compound	symmetry	case	method	surface energy γ [J m⁻²]
Ba<sub>3</sub>O<sub>5</sub>Ti	#140	(112) slab, top layer half a layer of Ba, then O	r2SCAN meta-GGA	0.75